## gamma-F6Na2U
DFT (r2SCAN) results
conventional cell volume: 248.9 Å³
number of atoms in the cell: 18
volume per atom: 13.83 Å³

## Cl5Co2HK2 (Pmm2, no. 25)
r2SCAN+U+rVV10 results
unit cell volume (10 atoms): 205.2 Å³

## LaO2 (Fm-3m, no. 225)
rSCAN results
unit cell volume (Z = 4): 189.0 Å³

## Bi2OS2 (P4/nmm, no. 129)
HSE06+D3 results
conventional cell volume (Z = 2): 215.5 Å³

## Cd2SeTe (P3m1, no. 156)
PET-MAD-S 1.6 (machine-learned potential) results
cell volume: 128.1 Å³
number of formula units Z: 1

## Cd3MgTe4 (R3m, no. 160)
vdW-DF-C09 results
unit cell volume (hexagonal axes): 825.4 Å³
number of formula units Z: 3

## CGaTi2 (R3m, no. 160)
BLYP results
cell volume (hexagonal axes): 172.6 Å³
number of formula units Z: 3
volume per atom: 14.39 Å³

## TlTaB2O6 (Ama2)
DFT (r2SCAN) results
volume of the conventional unit cell (40 atoms): 560.4 Å³

## Fe6GaTl (P4/mmm, no. 123)
DFT (r2SCAN) results
unit cell volume: 106.0 Å³
number of atoms in the cell: 8

## rock-salt PbTe (Fm-3m, no. 225)
DFT-PBEsol results
volume of the conventional unit cell (Z = 4): 267.4 Å³

## Ru6SnY12 (Im-3, no. 204)
DFT (r2SCAN) results
unit-cell volume: 960.6 Å³
number of atoms in the cell: 38
volume per atom: 25.28 Å³

## SV2Zr (Cmcm, no. 63)
DFT (r2SCAN) results
unit cell volume (Z = 4): 236.0 Å³
volume per atom: 14.75 Å³

## CaSc4B4ON2 (P-3m1)
DFT (r2SCAN) results
unit cell volume: 266.9 Å³
number of formula units Z: 2

## BO3V (R-3, no. 148)
MACE-MPA-0 (machine-learned potential) results
remark: not the ground state
volume of the unit cell (hexagonal axes, 30 atoms): 280.8 Å³

## Zn6Sb (P4/mmm)
DFT (r2SCAN) results
volume of the conventional unit cell: 121.4 Å³
number of formula units Z: 1

## ordered Ga0.5Al0.5P (R3m, no. 160)
GFN1-xTB (tight binding) results
unit-cell volume (hexagonal axes): 262.9 Å³
number of atoms in the cell: 12
volume per atom: 21.91 Å³

## AgPd2S3 (P-3m1, no. 164)
DFT (r2SCAN) results
unit-cell volume (12 atoms): 221.1 Å³

## 2H-NbS2 (P63/mmc)
DFT (LDA) results
volume of the conventional unit cell (6 atoms): 105.5 Å³

## AgBiSe2 (P2_1/m, no. 11)
r2SCAN+rVV10 results
unit-cell volume: 213.2 Å³
number of formula units Z: 2

## Au4In4LaSc2Y (C2/m, no. 12)
DFT (r2SCAN) results
unit cell volume: 545.6 Å³
number of formula units Z: 2
volume per atom: 22.73 Å³

## Ge3Si5 (Pmm2)
PET-OMAD-S (machine-learned potential) results
unit cell volume: 167.3 Å³
number of atoms in the cell: 8

## InNO4 (P3_121, no. 152)
DFT-PBEsol results
conventional cell volume: 178.5 Å³
number of formula units Z: 3
volume per atom: 9.917 Å³

## NiPtSr (Imma, no. 74)
hybrid DFT (HSE06) results
unit cell volume: 220.0 Å³
number of atoms in the cell: 12

## β-CdP2
DFT (r2SCAN) results
unit cell volume: 561.1 Å³
number of formula units Z: 8

## Cs2YGaI6 (Fm-3m)
r2SCAN+rVV10 results
unit-cell volume (Z = 4): 1824 Å³

## IMg2N (I-42d, no. 122)
DFT (r2SCAN) results
unit cell volume: 343.5 Å³
number of atoms in the cell: 16
volume per atom: 21.47 Å³

## BeCd3S2Te2 (R3m, no. 160)
DFT (r2SCAN) results
volume of the conventional unit cell (hexagonal axes, 24 atoms): 647.2 Å³

## Ge2RhSc (Pbam, no. 55)
DFT (r2SCAN) results
unit cell volume (Z = 12): 787.2 Å³

## KRb3Li2Bi2 (Pm)
DFT-PBEsol results
conventional cell volume (8 atoms): 313.6 Å³

## LiBSnO4 (I-4)
DFT (r2SCAN) results
unit cell volume (14 atoms): 155.5 Å³

## MoCo5Si4 (P4/mmm)
MACE-MPA-0 (machine-learned potential) results
unit cell volume: 109.2 Å³
number of formula units Z: 1

## MgPt4Sr2Zn3 (P-4m2, no. 115)
DFT (r2SCAN) results
unit cell volume: 197.6 Å³
number of formula units Z: 1
volume per atom: 19.76 Å³